{"compound": "Ge3C", "space_group": "P3m1", "method": "r2SCAN meta-GGA", "conventional cell volume (Z = 1) [Å³]": 68.45}
{"compound": "Eu2Mg4AgAu", "space_group": "Amm2", "method": "r2SCAN meta-GGA", "cell volume [Å³]": 401.2, "number of atoms in the cell": 16, "volume per atom [Å³]": 25.07}
{"compound": "Y4ON3", "space_group": "R-3m", "method": "r2SCAN meta-GGA", "volume of the unit cell (hexagonal axes) [Å³]": 346.8, "number of atoms in the cell": 24}
{"compound": "ZnCd3STe3", "space_group": "R3m", "method": "PET-OMat-S (machine-learned potential)", "volume of the unit cell (hexagonal axes) [Å³]": 764.8, "number of atoms in the cell": 24}